Computed values

tetragonal HfSiS(001) with a cubic TaN(100) overlayer / r2SCAN+rVV10 / separation work 1.25 J m⁻² / d_min (film–substrate) 2.65 Å / Φ(TaN) − Φ(HfSiS) -1.56 eV
Zn2Cd3SSe4 in Imm2, -0.75% biaxial strain in the (001) plane / DFT-PBEsol / lowest optical-branch frequency at the BZ center (negative for an imaginary mode) 35.81 cm^-1